r2SCAN+rVV10 run on Cd4TeSe3 in P-43m, no. 215, neutral Te vacancy defect, Te-rich chemical potentials finished: energy of formation with atoms fixed at their unrelaxed positions = 3.07 eV, ΔM_net = 0.0 μ_B
r2SCAN run on ZnNi6Mo in P4/mmm, no. 123 finished: calculated VBM–CBM gap = 0.00 eV
r2SCAN run on CoCr in Cm, no. 8 finished: volume magnetization μ_0M = 1.19 T, spin polarization ratio at the Fermi level = -16 %
r2SCAN run on IrNb2Zr in F-43m, no. 216 finished: shear modulus = 74.6 GPa, Young's modulus = 199 GPa, Poisson's ratio = 0.33, volumetric mass density = 11.1 g/cc, bulk modulus = 198 GPa, elastic anisotropy (universal index) = 0.29
r2SCAN run on Fe2YSi2 in I4/mmm, no. 139 finished: max. atomic moment = 2.60 μ_B, volume magnetization μ_0M = 0.75 T, unsigned degree of spin polarisation at E_F = 14 %, min(E_non-FM) − E_FM = 37 meV per magnetic atom
r2SCAN+SOC run on strontium dialuminate (SrAl4O7) in C2/c, no. 15, conduction-band electrons finished: thermoelectric power at room temperature and a carrier density of 1e+18 cm⁻³ = -386 uV/K, thermoelectric power at room temperature and a carrier density of 1e+19 cm⁻³ = -197 uV/K, thermoelectric power at room temperature and a carrier density of 1e+20 cm⁻³ = -61 uV/K
RPA+ on HSE06's orbitals run on θ-aluminum oxide, F interstitial migration, singly negative (remark: this method missed its lab check) finished: migration barrier along [0 1 0] = 0.69 eV
r2SCAN+U run on VMg2NaF8 in Cmmm, no. 65 finished: E_f = -3.48 eV atom⁻¹
r2SCAN run on Yb3Cu4Ge4 in Immm finished: volume = 17.4 Å^3/atom
r2SCAN+rVV10 run on UBa2Cs3S6 in C2/m, no. 12 finished: elastic modulus c46 = 6.7 GPa
r2SCAN+rVV10 run on BaHf4Se8 in R-3m finished: density of states at the Fermi energy including spin-orbit interaction = 0.32 per eV per atom
r2SCAN with HSE06 band edges run on holmium tantalate (HoTaO4) in C2/c, no. 15, Cl incorporated on the O sublattice, frac. coords [0.16, 0.29, 0.66], Wyckoff symbol 8f (remark: further charges may be stable; 4f levels left out) finished: (+/0) donor level above the valence band = 4.23 eV, donor ionization energy (+/0) = 1.49 eV
r2SCAN+U run on CrNa2KO4 in I-42m, no. 121 finished: volumetric mass density = 2.83 g/cc, decomposition energy ΔE_d (compound minus competing phases) = 2 meV/atom
PET-OMAD-S (machine-learned potential) run on SnSi3O8 in C2/m, no. 12 finished: B_0 = 260 GPa
r2SCAN run on Al4PtCeGe2 in R-3m, no. 166, (10-11) surface plane, top layer Ce, then Al finished: workfunction = 2.94 eV
r2SCAN run on Zr2MoNi in P4/mmm finished: volume = 17.5 Å^3/atom
r2SCAN run on Zr4N3 in I4/mmm, no. 139 finished: shear modulus = 86.1 GPa, Young's modulus = 228 GPa, Poisson's ratio = 0.32, volumetric mass density = 6.97 g/cc, bulk modulus = 217 GPa, elastic anisotropy (universal index) = 1.4
r2SCAN run on Cr8WTa3 in P3m1, no. 156 finished: CIE L* = 82, CIELAB a* (+ red, − green) = 0.00, b* (CIELAB color) = -2, chroma (C*_ab) = 2
r2SCAN+rVV10 with HSE06 band edges run on Pnma GdGaO3(100) on F-43m ErNiSb(110) (remark: 4f levels left out) finished: VBM of GdGaO3 relative to ErNiSb = -3.97 eV, CBM of GdGaO3 relative to ErNiSb = 1.45 eV
r2SCAN+rVV10 run on I41md NbAs(001) on R3m GeTe(11-20) finished: shortest distance across the interface = 2.54 Å
r2SCAN run on PtBaGe in P213, no. 198, (110) surface plane, top layer Ba, then PtBaGe finished: Ba surface-atom displacement along the outward normal, referenced to the slab center = -0.23 Å
r2SCAN run on Ni2YLa in Pmc21, no. 26 finished: 450 nm reflectance = 55 %, 550 nm reflectance = 55 %, 633 nm reflectance = 55 %, 650 nm reflectance = 55 %
OFR2 run on Ga8Sn in I4/mmm finished: average DOS within approximately ±0.2 eV of the Fermi level = 0.382 states/eV per atom
PBEsol run on Zn3CdGeO6 in R3m, no. 160, cell parameters taken from CdZn3SnO6 finished: wavenumber of the lowest-lying optical phonon at the Brillouin zone centre (negative if imaginary) = 45.20 cm^-1
r2SCAN run on Y8C3OS4 in R-3m, no. 166 finished: 450 nm reflectance = 27 %, 550 nm reflectance = 27 %, 633 nm reflectance = 25 %, 650 nm reflectance = 24 %
r2SCAN+U run on MnLaSbO6 in P312, no. 149 finished: B_0 = 150 GPa
r2SCAN+rVV10 shifted to the HSE06 gap run on C12H10Cl2N6O8 in P-1, no. 2 finished: n(589 nm) at 33° from c = 1.57, refractive index at 589 nm in a direction 42° from the b axis = 1.83, refractive index at 589 nm in a direction 50° from the b axis = 2.06
r2SCAN run on cubic double perovskite BiYBa2O6, (111) surface plane, top layer half a layer of Bi, then BaO3 finished: surface energy = 1.67 J m⁻²
r2SCAN run on Zn2YbAs2 in P-3m1, no. 164 finished: electric field gradient (EFG) V_zz at zinc nuclei = 0.52 ×10²¹ V/m², EFG asymmetry (Zn) = 0.00, Zn NQCC (absolute value) = 1.54 MHz, highest zero-field quadrupole resonance frequency of the Zn nuclei = 0.463 MHz, electric field gradient (EFG) V_zz at arsenic nuclei = -2.01 ×10²¹ V/m², EFG asymmetry (As) = 0.00
r2SCAN run on Pb2CuB2O6 in P21/c, no. 14 finished: elastic modulus c46 = 2.9 GPa
r2SCAN+rVV10 run on TcLiCsI6 in P312, no. 149 finished: electron effective mass in the ab plane = 3.5 m₀
r2SCAN+rVV10 run on La3ScSb5 in P63/mcm finished: density of states at the Fermi energy = 0.27 per eV per atom